Calculated properties

[AMSET without the carriers' screening of phonons (r2SCAN's bands fitted to HSE06's, with spin-orbit coupling)] MgGeAs2 in I-42d: μh (AMSET, 600 K) = 84 cm2/V·s, maximum p-type power factor at 600 K from AMSET = 24.0 μW/(cm K²), AMSET-predicted Seebeck coefficient α at nh = 10¹⁹ cm⁻³ and T = 600 K = 337 μV/K, figure of merit zT at 600 K and optimal hole doping, using an assumed value of κl = 0.70, AMSET hole mobility along the second-best axis at 600 K = 72 cm2/V·s, hole POP scattering rate at 600 K (undoped crystal) = 39.2 per ps